Simulation summary

- Cr2NiO3 (space group P-3m1): r²SCAN unit-cell volume 58.44 Å³, number of formula units Z 1
- ordered Ba₀.₅Sr₀.₅CuZn (space group P-3m1): HSE unit-cell volume (6 atoms) 156.1 Å³
- TiNbC₂ (space group R-3m): PET-OMAD-S (machine-learned potential) unit-cell volume (hexagonal axes) 251.0 Å³, number of formula units Z 6
- Ga₂AsBi (space group I-42d): SCAN unit-cell volume (16 atoms) 430.2 Å³, volume per atom 26.89 Å³
- MgCd₂Se₂S (space group Cmc2₁): r2SCAN+rVV10 unit-cell volume 632.2 Å³, number of atoms in the cell 24, volume per atom 26.34 Å³
- MoGa₂ (space group P6₃/mmc): r²SCAN unit-cell volume (12 atoms) 198.9 Å³
- HfNbCGe (space group P-3m1): PET-OMat-S (machine-learned potential) unit-cell volume 121.8 Å³, number of atoms in the cell 8
- BaPdCu₂Ga₄ (space group R-3m): r²SCAN unit-cell volume (hexagonal axes, 24 atoms) 454.8 Å³, volume per atom 18.95 Å³
- Na₄AuIBrCl (space group P2/m): SevenNet-l3i5 (machine-learned potential) unit-cell volume 226.0 Å³, number of atoms in the cell 8
- Cu₁₆Mo₈O₃₁S (space group P1): r2SCANh unit-cell volume 810.9 Å³, number of formula units Z 1
- filled skutterudite EuOs₄Sb₁₂: HSEsol unit-cell volume 790.5 Å³, number of atoms in the cell 34
- KYO₂ (space group R-3m): r²SCAN unit-cell volume (hexagonal axes) 192.2 Å³, number of formula units Z 3, volume per atom 16.02 Å³
- CoGaGe (space group Pnma): MACE-MPA-0 (machine-learned potential) unit-cell volume 177.4 Å³, number of formula units Z 4
- LaYBi₂ (space group R-3m): GGA-PBEsol unit-cell volume (hexagonal axes) 392.8 Å³, number of atoms in the cell 12, volume per atom 32.74 Å³
- Ag3PO4 (space group P-43n): r²SCAN unit-cell volume 217.8 Å³, number of atoms in the cell 16
- Rb₂Sc₂F₄Br₃Cl (space group I4mm): LDA unit-cell volume (24 atoms) 553.2 Å³